According to r2SCAN, Sn3Pb2Cs4 (P2_1, No. 4) has a unit-cell volume of 884.3 Å³ and a number of formula units Z of 2. At the HSE06 level, GeNb2O6 (Pbcn, No. 60) shows a volume of the conventional unit cell of 451.8 Å³ and a number of formula units Z of 4. At the PBEsol level, Sn2P (I4_1/amd, No. 141) shows a cell volume of 274.2 Å³ and a number of atoms in the cell of 12. According to r2SCAN, GaZn3Cu4Ca2 (P-4m2, No. 115) has a unit cell volume (10 atoms) of 173.4 Å³. According to HSE06, MgHf2N (C2/m) has a conventional cell volume of 137.9 Å³ and a number of atoms in the cell of 8. According to r2SCAN, Zn6STeSe4 (C2/m) has a volume of the conventional unit cell (24 atoms) of 462.4 Å³. At the r2SCAN level, Zn5CuPt2 (I4/mmm, No. 139) shows a volume of the unit cell (Z = 2) of 219.1 Å³. At the r2SCAN level, NbHfSb (I4/mmm, No. 139) shows a unit cell volume (12 atoms) of 250.6 Å³. According to PBEsol, BN (Fm-3m) has a cell volume V of 42.29 Å³ and a number of formula units Z of 4. At the r2SCAN level, YBi15Nb16O64 (P1) shows a unit-cell volume (96 atoms) of 1311 Å³. At the r2SCAN level, Al2MnO5 (Cmcm, No. 63) shows a unit cell volume of 312.0 Å³, a number of atoms in the cell of 32 and a volume per atom of 9.750 Å³. According to r2SCAN, body-centered cubic titanium has a unit-cell volume (2 atoms) of 34.36 Å³ and a volume per atom of 17.18 Å³. At the rev-vdW-DF2 level, InAu2Y2 (Cmmm, No. 65) shows a unit-cell volume of 233.1 Å³ and a number of formula units Z of 2. At the HSE06 level, PbSn2Te3 (P-3m1) shows a cell volume (6 atoms) of 197.3 Å³ and a volume per atom of 32.88 Å³. At the r2SCAN level, YPd3Au4 (I4/mmm) shows a volume of the unit cell (Z = 2) of 279.2 Å³. At the r2SCAN-L level, KRbH2I4 (I422, No. 97) shows a unit cell volume of 572.8 Å³ and a number of formula units Z of 2.